First-principles data

Q: What does HSE06 with spin-orbit coupling where it matters, at 300 K give for orthorhombic Cu2SiO3 [Cmc21]?
A: The electron density-of-states effective mass (HSE06) is 0.73 m_e.